DFT results

Mn₅Nb₄Hf in P4/mmm was studied in r²SCAN, where its bulk modulus equals 218 GPa.

SnHfMn₂O₆ in R3 was studied in r2SCAN+U, where its energy of formation equals -2.54 eV per atom.